First-principles data

TiZrCd2O6 (space group R3); PBEsol; volume of the unit cell (hexagonal axes) 371.1 Å³; number of formula units Z 3; volume per atom 12.37 Å³
Cd4S2SeTe (space group P-4m2); PET-OMAD-S (machine-learned potential); volume of the unit cell 222.1 Å³; number of atoms in the cell 8; volume per atom 27.76 Å³
Ti7InLa24O48 (space group P1); HSE06; volume of the unit cell 1302 Å³; number of formula units Z 1
CdMgS2 (space group P3m1); r2SCAN+rVV10; volume of the unit cell (16 atoms) 379.5 Å³; volume per atom 23.72 Å³
CoCrLiIO6 (space group R3); MACE-MPA-0 (machine-learned potential) (remark: doubtful: it relaxed to a cell whose proportions differ from the given one's by over 8%); volume of the unit cell (hexagonal axes) 347.7 Å³; number of formula units Z 3
SrSi2 (space group P-3m1); PBE; volume of the unit cell 70.84 Å³; number of formula units Z 1; volume per atom 23.61 Å³
PtHg (space group P4/mmm); LAK; volume of the unit cell 38.22 Å³; number of atoms in the cell 2; volume per atom 19.11 Å³
vacancy-ordered double perovskite PdCs2I6; r2SCAN+D3(BJ); volume of the unit cell 1462 Å³; number of formula units Z 4